Calculated properties

* Ti4NbFe (C2/m): r²SCAN energy above the ground-state hull 81 meV per atom, crystal binding energy relative to isolated atoms 4.97 eV atom⁻¹, electronic DOS g(EF) 0.96 per eV per atom, γ_bare 13.56 mJ/(mol K²), calculated density 5.94 g/cm3
* HfZrSbAs (P-6m2): r²SCAN energy above the ground-state hull 0.0 meV per atom, crystal binding energy relative to isolated atoms 5.40 eV atom⁻¹, electronic DOS g(EF) 0.26 per eV per atom, γ_bare 2.48 mJ/(mol K²), calculated density 8.79 g/cm3, DFT+SOC formation energy -1.033 eV atom⁻¹
* DyScSb (P4/nmm): r²SCAN+rVV10 energy above the ground-state hull 0.0 meV per atom, electronic DOS g(EF) 0.63 per eV per atom, γ_bare 4.44 mJ/(mol K²), calculated density 7.23 g/cm3, total magnetization excluding 4f moments 0.33 μB per formula unit, DFT+SOC formation energy -1.020 eV atom⁻¹
* Sr4La2MgRu2O12 (P4/nmm): r²SCAN energy above the ground-state hull 35 meV per atom, crystal binding energy relative to isolated atoms 5.73 eV atom⁻¹, electronic DOS g(EF) 0.14 per eV per atom, γ_bare 6.9 mJ/(mol K²), calculated density 6.07 g/cm3
* La3Rh7P2 (Cmmm): r²SCAN energy above the ground-state hull 0.0 meV per atom, crystal binding energy relative to isolated atoms 5.71 eV atom⁻¹, electronic DOS g(EF) 0.45 per eV per atom, γ_bare 12.8 mJ/(mol K²), calculated density 9.20 g/cm3
* LaAu2Zn6 (P4/mmm): r²SCAN energy above the ground-state hull 67 meV per atom, crystal binding energy relative to isolated atoms 2.53 eV atom⁻¹, electronic DOS g(EF) 0.31 per eV per atom, γ_bare 6.66 mJ/(mol K²), calculated density 9.56 g/cm3, DFT+SOC formation energy -0.364 eV atom⁻¹
* SrCa2Ga2Al2 (R-3m): r²SCAN energy above the ground-state hull 82 meV per atom, crystal binding energy relative to isolated atoms 3.06 eV atom⁻¹, electronic DOS g(EF) 0.48 per eV per atom, γ_bare 7.91 mJ/(mol K²), calculated density 3.30 g/cm3
* Zn3InGa3 (P6_3/mmc): r²SCAN energy above the ground-state hull 91 meV per atom, crystal binding energy relative to isolated atoms 2.10 eV atom⁻¹, electronic DOS g(EF) 0.35 per eV per atom, γ_bare 5.81 mJ/(mol K²), calculated density 6.78 g/cm3
* LaAuSb2 (P4/nmm): r²SCAN+rVV10 energy above the ground-state hull 30 meV per atom, crystal binding energy relative to isolated atoms 4.28 eV atom⁻¹, electronic DOS g(EF) 0.24 per eV per atom, γ_bare 2.28 mJ/(mol K²), calculated density 9.23 g/cm3, DFT+SOC formation energy -0.876 eV atom⁻¹
* Sc6Rh2Ag (Immm): r²SCAN energy above the ground-state hull 43 meV per atom, crystal binding energy relative to isolated atoms 4.74 eV atom⁻¹, electronic DOS g(EF) 1.03 per eV per atom, γ_bare 21.87 mJ/(mol K²), calculated density 5.20 g/cm3
* Sc5Sn2Ge2 (Cmce): r²SCAN energy above the ground-state hull 0.0 meV per atom, crystal binding energy relative to isolated atoms 4.66 eV atom⁻¹, electronic DOS g(EF) 0.35 per eV per atom, γ_bare 7.29 mJ/(mol K²), calculated density 5.09 g/cm3, DFT+SOC formation energy -0.833 eV atom⁻¹
* BaSr6Bi3Fe3O16 (I4mm): r²SCAN+U energy above the ground-state hull 96 meV per atom, electronic DOS g(EF) 0.13 per eV per atom, γ_bare 8.7 mJ/(mol K²), calculated density 6.39 g/cm3, DFT+SOC formation energy -2.235 eV atom⁻¹
* Ga7Al2 (P-31m): r²SCAN energy above the ground-state hull 126 meV per atom, crystal binding energy relative to isolated atoms 2.88 eV atom⁻¹, electronic DOS g(EF) 0.36 per eV per atom, γ_bare 7.65 mJ/(mol K²), calculated density 5.79 g/cm3
* HfTi2Pd (P4mm): r²SCAN energy above the ground-state hull 55 meV per atom, crystal binding energy relative to isolated atoms 5.27 eV atom⁻¹, electronic DOS g(EF) 0.91 per eV per atom, γ_bare 8.60 mJ/(mol K²), calculated density 9.08 g/cm3, DFT+SOC formation energy -0.311 eV atom⁻¹
* ScTiIrGa (P4mm): r²SCAN energy above the ground-state hull 80 meV per atom, crystal binding energy relative to isolated atoms 5.43 eV atom⁻¹, electronic DOS g(EF) 0.73 per eV per atom, γ_bare 6.92 mJ/(mol K²), calculated density 8.88 g/cm3, DFT+SOC formation energy -0.757 eV atom⁻¹
* NbRh3Zn2 (Cmmm): r²SCAN energy above the ground-state hull 15 meV per atom, crystal binding energy relative to isolated atoms 4.86 eV atom⁻¹, electronic DOS g(EF) 0.29 per eV per atom, γ_bare 4.08 mJ/(mol K²), calculated density 10.37 g/cm3
* ZrNbO4 (P2_1/c): r²SCAN energy above the ground-state hull 99 meV per atom, crystal binding energy relative to isolated atoms 7.08 eV atom⁻¹, electronic DOS g(EF) 0.19 per eV per atom, γ_bare 2.64 mJ/(mol K²), calculated density 5.52 g/cm3
* LaGdIn6 (P4/mmm): r²SCAN energy above the ground-state hull 6 meV per atom, crystal binding energy relative to isolated atoms 3.35 eV atom⁻¹, electronic DOS g(EF) 0.52 per eV per atom, γ_bare 9.76 mJ/(mol K²), calculated density 7.87 g/cm3
* Fe5Sb4 (Imm2): r²SCAN energy above the ground-state hull 113 meV per atom, crystal binding energy relative to isolated atoms 3.61 eV atom⁻¹, electronic DOS g(EF) 0.35 per eV per atom, γ_bare 7.29 mJ/(mol K²), calculated density 8.13 g/cm3, DFT+SOC formation energy 0.116 eV atom⁻¹
* Cu3SbSe4 (Pmn2_1): r²SCAN energy above the ground-state hull 10 meV per atom, crystal binding energy relative to isolated atoms 3.26 eV atom⁻¹, electronic DOS g(EF) 0.25 per eV per atom, γ_bare 4.64 mJ/(mol K²), calculated density 5.77 g/cm3, DFT+SOC formation energy -0.220 eV atom⁻¹; vs measured: Cu3SbSe4 (I-42m): formation enthalpy -178.6 kJ/mol (298 K, EMF); Cu3SbSe4 (stannite type, I-42m): density 5.77 g/cm³ (298 K)
* MgPdPtAg (Pmmm): r²SCAN energy above the ground-state hull 42 meV per atom, crystal binding energy relative to isolated atoms 4.05 eV atom⁻¹, electronic DOS g(EF) 0.37 per eV per atom, γ_bare 3.52 mJ/(mol K²), calculated density 11.42 g/cm3, DFT+SOC formation energy -0.443 eV atom⁻¹
* LuScNi4 (F-43m): r²SCAN energy above the ground-state hull 1 meV per atom, crystal binding energy relative to isolated atoms 4.97 eV atom⁻¹, electronic DOS g(EF) 0.59 per eV per atom, γ_bare 8.34 mJ/(mol K²), calculated density 9.09 g/cm3
* CaVNiAs2 (I-4m2): r²SCAN energy above the ground-state hull 27 meV per atom, crystal binding energy relative to isolated atoms 4.22 eV atom⁻¹, electronic DOS g(EF) 0.35 per eV per atom, γ_bare 4.10 mJ/(mol K²), calculated density 5.41 g/cm3
* CoPd9Au2 (P4/mmm): r²SCAN energy above the ground-state hull 9 meV per atom, crystal binding energy relative to isolated atoms 4.08 eV atom⁻¹, electronic DOS g(EF) 0.90 per eV per atom, γ_bare 25.4 mJ/(mol K²), calculated density 12.9 g/cm3, DFT+SOC formation energy -0.046 eV atom⁻¹